When rhombohedral La8Co3 in R-3 is calculated with DFT-r2SCAN, the unit cell volume (hexagonal axes, Z = 3) is 1010 Å³ and the volume per atom is 30.62 Å³. When monoclinic MnZnCl2Br2 in C2/m is calculated with DFT (LDA), the unit cell volume (12 atoms) is 258.0 Å³. We ran DFT-r2SCAN on monoclinic ZnCdIn4Se8 in C2 and found that its unit cell volume is 795.5 Å³ and its number of formula units Z is 2. We ran DFT-PBEsol on trigonal YGdO3 in P3m1 and found that its unit cell volume is 67.82 Å³, its number of formula units Z is 1 and its volume per atom is 13.56 Å³.